We ran the Bethe-Salpeter equation for an X-ray absorption spectrum (on r2SCAN's bands) on SmIO5 (C2/c) (remark: at one of O's 3 sites) and found that its σ_abs at the first O K-edge XAS peak (BSE) is 1.97 Mb.